SevenNet-0 (machine-learned potential) run on B2CSe [I-42d, No. 122] finished: heat of formation = 0.2 eV per atom
PBEsol run on Co5Cu2 [C2/m] finished: heat of formation = 0.1 eV per atom
MS-PBEl run on Mg3HfTi2Pd6 [Cmmm, No. 65] (remark: doubtful: it includes the strain energy of another functional's geometry) finished: heat of formation = -0.7 eV per atom
SevenNet-0 (machine-learned potential) run on RbTlSc2Te4 [P-6m2] finished: heat of formation = -1.1 eV per atom
r2SCAN run on B20 RuGe [P213, No. 198] finished: heat of formation = -0.3 eV per atom
r2SCAN run on γ′-TiNi3 finished: heat of formation = -0.5 eV per atom; vs experiment: TiNi3 (P63/mmc): formation enthalpy = -140.3 kJ/mol
r2SCAN+U+rVV10 run on FeIn2Cl8 [C2/m, No. 12] finished: heat of formation = -1.2 eV per atom
r2SCAN+rVV10 run on Sc3AlO [Pm-3m, No. 221] finished: heat of formation = -1.6 eV per atom